tetragonal MnTi6Ge (space group P-4m2, no. 115) / r²SCAN / unit cell volume (16 atoms) 258.2 Å³
CsCl-type ZnAu / CHGNet 0.3.0 (machine-learned potential) / unit cell volume 32.59 Å³ / number of atoms in the cell 2 / volume per atom 16.29 Å³
cubic CdKI3 (space group Pm-3m, no. 221) / r²SCAN / unit cell volume (Z = 1) 209.7 Å³
tetragonal Ta2O5 (space group I4/mmm, no. 139) / MACE-MPA-0+D3(BJ) (machine-learned potential) / unit cell volume (14 atoms) 263.4 Å³
BaYPt2 (space group P4/mmm) / PBEsol / unit cell volume (Z = 1) 93.61 Å³
orthorhombic Ca5B3O9Br (space group C222_1, no. 20) / PBE0 / unit cell volume 939.6 Å³ / number of atoms in the cell 72 / volume per atom 13.05 Å³
orthorhombic PtZn3O5 (space group Pmn2_1, no. 31) / r²SCAN / unit cell volume 217.4 Å³ / number of atoms in the cell 18
NbZrCN (space group R3m) / PBEsol / unit cell volume (hexagonal axes, 12 atoms) 137.7 Å³ / volume per atom 11.47 Å³
orthorhombic ZnRb2Si2O6 (space group C222_1, no. 20) / r²SCAN / unit cell volume (Z = 4) 664.0 Å³ / volume per atom 15.09 Å³
tetragonal Cu3W (space group I4/mmm, no. 139) / PBEsol / unit cell volume (8 atoms) 99.70 Å³
triclinic Ta2AgNaN4 (space group P1, no. 1) / r²SCAN / unit cell volume 364.0 Å³ / number of atoms in the cell 24
hexagonal ZrI3 (space group P6_3/mcm, no. 193) / r²SCAN+rVV10 / unit cell volume (8 atoms) 302.6 Å³
Nb (space group Im-3m) / r²SCAN / unit cell volume (2 atoms) 36.58 Å³ / volume per atom 18.29 Å³
rhombohedral NdGdO2 (space group R-3m, no. 166) / SevenNet-0 (machine-learned potential) / unit cell volume (hexagonal axes, 12 atoms) 188.0 Å³
Au2ZnSnTe4 (space group I-4) / HSE06 / unit cell volume (16 atoms) 503.1 Å³
rhombohedral Al2CuCo (space group R3m, no. 160) / PBE / unit cell volume (hexagonal axes) 161.5 Å³ / number of formula units Z 3
γ-Ge3N4 / PET-OMAD-S (machine-learned potential) / unit cell volume (56 atoms) 556.7 Å³
cubic SnNb3 / PET-OMat-S (machine-learned potential) / unit cell volume (Z = 2) 151.4 Å³
K2PH2 (space group Cm) / r²SCAN / unit cell volume 460.0 Å³ / number of atoms in the cell 20
NaInSn2Sb4 (space group I-4) / r²SCAN / unit cell volume 584.8 Å³ / number of formula units Z 2 / volume per atom 36.55 Å³
InLiO (space group P4/mmm) / MACE-MPA-0 (machine-learned potential) / unit cell volume (Z = 1) 40.77 Å³
rhombohedral AlSc2YN4 (space group R-3m, no. 166) / r²SCAN / unit cell volume (hexagonal axes) 273.4 Å³ / number of atoms in the cell 24
rhombohedral MgPb3Se2Te2 (space group R3m, no. 160) / PET-OMat-S (machine-learned potential) / unit cell volume (hexagonal axes, Z = 3) 730.5 Å³
trigonal Ge2As2Te5 (space group P-3m1, no. 164) / vdW-DF-cx / unit cell volume 243.3 Å³ / number of atoms in the cell 9
AlNb2C MAX phase / PET-MAD-S 1.6 (machine-learned potential) / unit cell volume 116.4 Å³ / number of atoms in the cell 8 / volume per atom 14.54 Å³
cubic SnPt2Hf (space group Fm-3m, no. 225) / MS2 / unit cell volume 282.2 Å³ / number of atoms in the cell 16
trigonal In2AlN3 (space group P-3m1, no. 164) / PET-OMAD-S (machine-learned potential) / unit cell volume 66.74 Å³ / number of atoms in the cell 6 / volume per atom 11.12 Å³
Sc2C (space group P-3m1) / PET-OMAD-S (machine-learned potential) / unit cell volume (Z = 1) 52.65 Å³
rocksalt NaF / PBEsol / unit cell volume 99.12 Å³ / number of atoms in the cell 8
AuGaTe2 (space group P1) / r²SCAN+D3(BJ) / unit cell volume (8 atoms) 235.4 Å³
trigonal Ni2RuSi6 (space group P-3m1, no. 164) / PET-OMat-S (machine-learned potential) / unit cell volume 125.8 Å³ / number of formula units Z 1
alpha-IrNa2O3 / PBE0 / unit cell volume 269.8 Å³ / number of atoms in the cell 24